Computed values

compound; space group; functional; remark; net magnetic moment [μB/atom]
Rh4Zn3Sn; Im-3m; DFT-r2SCAN; -; 0.00
RuCo2Ir2ZnGa2; P4mm; BEEF-vdW; -; 0.55
Cu2OF2; Fddd; r2SCAN+U+rVV10; -; 0.00
CrRh3O6; P21/c; DFT-HSE06; -; 0.00
Co3Al2Si3O12 garnet; -; RPBE; in its own antiferromagnetic order; 0.00
LaCuF5; C2/c; DFT-r2SCAN; -; 0.00
Fe3Co4Rh; P4/mmm; DFT-r2SCAN; -; 2.16
Cs2Pt (caesium platinide); P-3m1; HSE06+D3; -; 0.00